Computed values

At the vdW-DF-cx level, AlWO4 in Cmmm shows an average DOS within approximately ±0.2 eV of the Fermi level of 0.202 states/eV per atom. At the r²SCAN with HSE06 band edges level, a vacant aluminum site in TiAl2MgO6 in R3 (Wyckoff site 3a, x = 0, y = 0, z = 0.71) (remark: further charges may be stable) shows a (-1/0) thermodynamic transition level above the valence band edge of 1.28 eV, a (-1/0) thermodynamic transition level below the conduction band edge of 3.96 eV, a (-3/-2) thermodynamic transition level above the valence band edge of 2.09 eV and a (-3/-2) thermodynamic transition level below the conduction band edge of 3.15 eV. According to HSE06, K2CdSiTe4 in Fmm2 has a ΔE_f of -0.69 eV/atom. At the rev-vdW-DF2 level, PtHf3Se8 in P1 ((001) in-plane biaxial strain of -1%) shows an energy relative to the unstrained structure of 1.325 meV/atom and an avg. in-plane stress (+ = tension) of -0.847 GPa. At the r2SCAN level, Sn2Ru3Nb2 in R3m (600 K) shows a κ_lat (a axis) of 5.2 W/m-K, a b-direction phonon thermal conductivity k_ph of 5.2 W/m-K and a lattice thermal conductivity κ_l in the c direction of 4.9 W/m-K. According to r2SCAN, NiAs on GaAs(001) has an energy per unit interface area of 0.97 J m-2. At the PBEsol level, NiPtMoV in Pmmm shows an electrical resistivity at 300 K of 19.5 uOhm cm. At the PET-OMat-S (machine-learned potential) level, Zn2BaCs2Se3S in Cm (remark: without LO-TO splitting) shows a highest-frequency Γ mode without LO–TO splitting of 254 cm^-1. At the r2SCAN level, the (110) Zn2AgY3 surface in P4/mmm (10.0 Å thick) shows a nearest-neighbor distance averaged over all atoms of 3.010 Å, a slab thickness between the outermost nuclei of 7.635 Å and a shortest nearest-neighbor distance of 2.990 Å. At the r2SCAN level, BiPaMoO6 in P-31c shows a m*_DOS (electrons) of 10 m₀, a N_c at room temperature of 7.9e+20 cm^-3, a separation between the lowest conduction band and the next one of the same spin of 0.59 eV, a hole effective mass m_p* of 15 m₀, a m*_DOS,h of 11 m₀ and a N_v at room temperature of 8.7e+20 cm^-3. At the r2SCAN level, the (10-11) Al4Zr5 surface in P63/mcm (Al-terminated, with Zr and Al beneath) shows an electron work function of 3.90 eV. At the r²SCAN+U+rVV10 level, NiNa4I6F in Cm shows an energy separation to the next valence band of the same spin of 0.02 eV. According to HSE06, orthorhombic neodymium orthoferrite (remark: 4f moments left out) has a maximum magnitude of the atomic-sphere moment μ(Fe) of 3.98 μ_B. Experiment gives NdFeO3 (Pnma) an ordered moment of 4.57 μB (for Fe, 43 K). At the r2SCAN level, V2CsTeO8 in P-3 shows a mean net atomic charge of Cs from Bader analysis of 0.92 e, a mean net atomic charge of V from Bader analysis of 2.24 e, a mean net atomic charge of Te from Bader analysis of 3.16 e and a mean net atomic charge of O from Bader analysis of -1.07 e. At the r²SCAN+rVV10 level, melt-quenched amorphous Zn34.4Sn8.1Ga2.7O54.8 (remark: a learned potential made the glass) shows a harmonic heat capacity at 500 K of 0.530 J/(g K) and a harmonic heat capacity at 600 K of 0.545 J/(g K). At the WC level, Mn4TaTi in F-43m shows a magnetic moment of 0.47 Bohr magnetons per atom.